Simulation summary

Co1 Mn1 Ru2 in P3m1, trigonal by GGA-PBEsol -> volume of the unit cell 47.55 Å³, number of formula units Z 1
CaGa2Br5Cl in P212121 by r²SCAN -> unit cell volume 1132 Å³, number of atoms in the cell 36, volume per atom 31.44 Å³
C6 Ge5 Si3 in Cm, monoclinic by HISS -> volume of the unit cell (28 atoms) 351.0 Å³
Cl3 Cs1 Pb1 in Cmcm, orthorhombic by r²SCAN -> conventional cell volume (Z = 4) 683.9 Å³
zinc-blende MnSe by HSE06 -> unit cell volume (8 atoms) 206.1 Å³
LiTaO3 in C2/m by GGA-PBE -> unit-cell volume (20 atoms) 248.8 Å³
Ir2 Ta1 Ti3 in Cmmm, orthorhombic by GGA-PBEsol -> volume of the unit cell 180.9 Å³, number of atoms in the cell 12
O6 Se2 Te1 in P21/c, monoclinic by MACE-MPA-0 (machine-learned potential) -> cell volume 311.5 Å³, number of formula units Z 2, volume per atom 17.30 Å³
trigonal Se in P3121, trigonal by rev-vdW-DF2 -> unit-cell volume (3 atoms) 76.80 Å³
Ba1 O24 Pb8 V6 in P-3m1, trigonal by r²SCAN -> volume of the unit cell 571.0 Å³, number of formula units Z 1
Hf1 O8 Ti2 Zr1 in C222, orthorhombic by GGA-PBEsol -> conventional cell volume 304.1 Å³, number of formula units Z 2
Cl3 Cs1 Sn1 in Pnma, orthorhombic by PET-OMAD-S+D3(BJ) (machine-learned potential) -> cell volume (20 atoms) 580.0 Å³
β-Nb2C in P-31m by r²SCAN -> unit-cell volume (9 atoms) 126.4 Å³
Cu2 Pt1 Rh1 Te8 in C2/m, monoclinic by HSE06 -> unit cell volume 608.2 Å³, number of formula units Z 2
SnGe2Pb2 in Imm2 by optPBE-vdW -> volume of the unit cell (20 atoms) 687.5 Å³, volume per atom 34.37 Å³
Cs1 I1 O3 in R3m, rhombohedral by SevenNet-0+D3(BJ) (machine-learned potential) -> unit-cell volume (hexagonal axes) 308.7 Å³, number of formula units Z 3
Ni1 O8 Pt3 in P-3m1, trigonal by r2SCAN+rVV10 -> conventional cell volume (Z = 1) 132.2 Å³
beta-Sn3N4 by LDA -> unit cell volume (14 atoms) 227.1 Å³
Cs2 I6 Li1 Lu1 in Fm-3m, cubic by r²SCAN -> unit cell volume 1698 Å³, number of atoms in the cell 40
Mn1 O3 Ru1 in R3c, rhombohedral by r²SCAN (remark: doubtful) -> cell volume (hexagonal axes) 310.0 Å³, number of atoms in the cell 30
rock-salt SrO in Fm-3m by GGA-PBEsol -> conventional cell volume 135.3 Å³, number of atoms in the cell 8, volume per atom 16.92 Å³
Co2 Rh1 Ru1 in Cmmm, orthorhombic by r2SCAN+rVV10 (remark: doubtful) -> cell volume 101.1 Å³, number of formula units Z 2, volume per atom 12.64 Å³
Te3 Ti1 in P21/m, monoclinic by rev-vdW-DF2 -> cell volume 215.2 Å³, number of formula units Z 2
TiMoSi3C5 in P3m1 by PET-OMat-S (machine-learned potential) -> cell volume 115.4 Å³, number of atoms in the cell 10